Q: What does r2SCAN+D4 give for In₂Se in P3̄m1, #164?
A: The unit cell volume is 80.88 Å³ and the number of atoms in the cell is 3.

Q: What does DFT (r2SCAN) give for Hf3Ti3MoW2Cu3 in Imm2?
A: The unit cell volume (24 atoms) is 389.5 Å³.

Task: estimate the r2SCAN+rVV10 result for Sb₄O₅Cl₂ in P2₁/c, #14.
Answer: unit cell volume 425.7 Å³, number of atoms in the cell 22 and volume per atom 19.35 Å³

Task: estimate the DFT-PBEsol result for AlInPAs in P3m1, #156.
Answer: unit cell volume 96.21 Å³, number of formula units Z 1 and volume per atom 24.05 Å³

Task: estimate the DFT (r2SCAN) result for TiNaH₄ in P4/nbm, #125.
Answer: unit cell volume (Z = 2) 112.4 Å³

Q: What does DFT (r2SCAN) give for BeFe₂W in Fm3̄m, #225?
A: The unit cell volume (16 atoms) is 187.5 Å³ and the volume per atom is 11.72 Å³.

Task: estimate the MACE-MPA-0+D3(BJ) (machine-learned potential) result for ordered YAl₀.₇₅Ga₀.₂₅O₃ in P1̄, #2.
Answer: unit cell volume 210.2 Å³ and number of atoms in the cell 20

Task: estimate the r2SCAN+rVV10 result for Cr₂Nb₂CN in P4mm, #99.
Answer: unit cell volume 68.40 Å³ and number of atoms in the cell 6

Q: What does DFT (r2SCAN) give for In₄K₂O₇ in P3̄1m, #162?
A: The unit cell volume (13 atoms) is 198.6 Å³.

Q: What does r2SCAN+U give for Pt₂PdNi₃O₉ in P3c1, #158?
A: The unit cell volume (Z = 2) is 311.4 Å³ and the volume per atom is 10.38 Å³.

Q: What does BLYP give for cubic NbSrO₃?
A: The unit cell volume (Z = 1) is 69.11 Å³.

Task: estimate the DFT (r2SCAN) result for LiScTi2O6 in Pmc21.
Answer: unit cell volume 203.0 Å³ and number of formula units Z 2

Task: estimate the r2SCAN+rVV10 result for LaSr₂KTe₄ in P2₁/m, #11.
Answer: unit cell volume 603.0 Å³ and number of atoms in the cell 16

Task: estimate the PET-OMAD-S+D3(BJ) (machine-learned potential) result for shcherbinaite (V₂O₅) (remark: doubtful: it relaxed to a cell whose proportions differ from the given one's by over 8%).
Answer: unit cell volume (Z = 2) 170.1 Å³ and volume per atom 12.15 Å³

Task: estimate the DFT-PBEsol result for HfBaAs₂O₈ in C2/m, #12.
Answer: unit cell volume 378.5 Å³, number of atoms in the cell 24 and volume per atom 15.77 Å³

Q: What does DFT (r2SCAN) give for Hf₂La₂O₇ in P2₁, #4?
A: The unit cell volume is 626.6 Å³, the number of formula units Z is 4 and the volume per atom is 14.24 Å³.